Calculated properties

Compound, Space group, System, Method, Result
monoclinic arsenic triselenide, -, "Se-on-As antisite (Se_As), site 4e at 0.37 0.2 0.76", DFT-HSE06, "ZPL energy for electron capture by the 0 charge state 1.06 eV; lattice relaxation energy for electron capture by the 0 charge state 0.55 eV; ⟨ħω⟩ (e⁻ capture, initial q = 0) 20 meV; lower limit on the Huang–Rhys factor for electron capture by a center of charge 0 28.0; classical nonradiative multiphonon (NMP) barrier for electron capture in charge state 0 0.12 eV; photoluminescence peak energy for radiative recombination of a conduction-band electron with the defect in charge state 0 0.52 eV"
ZnBe2Te3, Cc, temperature: 300, DFT-PBEsol, "largest principal value of the PBEsol BTE lattice thermal conductivity tensor at 300 K 19.81 W/(m K); orientation-averaged κ_ph at 300 K with all elements monoisotopic, from PBEsol Boltzmann transport 19.74 W/(m K); four-phonon scattering fraction for heat-carrying phonons at 300 K (BTE, PBEsol) 9.0 %; PBEsol BTE phonon MFP at 50% thermal conductivity accumulation at 300 K 295.7 nm; a-axis lattice thermal conductivity at 300 K (BTE, PBEsol) 19.05 W/(m K); b-axis lattice thermal conductivity κ_lat at 300 K (PBEsol, phonon BTE) 16.88 W/(m K)"
CeCBr, C2/m, -, r2SCAN+rVV10, V_zz(C) -4.28 ×10²¹ V/m²; quadrupole asymmetry parameter for carbon 0.00; V_zz(Br) 2.62 ×10²¹ V/m²; quadrupole asymmetry parameter for bromine 0.01; Br quadrupolar coupling magnitude 19.5 MHz; position of the highest-frequency peak in the bromine NQR spectrum 9.77 MHz
Sc2Zn3Sn, Fmmm, -, DFT-r2SCAN, magnetization M 0.06 μB per atom